monoclinic ordered Sn$_{0.75}$Ge$_{0.25}$S [Pm] by r²SCAN+rVV10 and r²SCAN -> Frohlich constant for electrons 0.518, polaron binding energy for electrons 17 meV, polaron effective mass m*$_{p}$ (electron) 0.34 m_0, dimensionless Fröhlich hole–phonon coupling constant 0.641, stabilisation energy of the hole polaron 21 meV, m* (hole polaron) 0.50 m_0
CdSbP [C2] by r²SCAN+rVV10 and r²SCAN -> Frohlich constant for electrons 0.295, polaron binding energy for electrons 4.4 meV, polaron effective mass m*$_{p}$ (electron) 0.24 m_0, dimensionless Fröhlich hole–phonon coupling constant 0.334, stabilisation energy of the hole polaron 5.0 meV, m* (hole polaron) 0.18 m_0